Computed values

Al₂Ni₄Zr [P2₁/m] by r2SCAN => 400–700 nm absorption cross section per volume of a sphere in water in the small-particle limit 15 μm²/μm³, 700–1350 nm absorption cross section per volume of a sphere in water in the small-particle limit 5.2 μm²/μm³
Bi₄Pd₄Ba₃ [Immm] by r²SCAN+rVV10 => 400–700 nm absorption cross section per volume of a sphere in water in the small-particle limit 21 μm²/μm³, 700–1350 nm absorption cross section per volume of a sphere in water in the small-particle limit 8.4 μm²/μm³
In8Bi3 [C2/m] by r²SCAN+rVV10 => 400–700 nm absorption cross section per volume of a sphere in water in the small-particle limit 6.5 μm²/μm³, 700–1350 nm absorption cross section per volume of a sphere in water in the small-particle limit 2.0 μm²/μm³
PbCdEu [P6₃mc] by r2SCAN => 400–700 nm absorption cross section per volume of a sphere in water in the small-particle limit 11 μm²/μm³, 700–1350 nm absorption cross section per volume of a sphere in water in the small-particle limit 2.8 μm²/μm³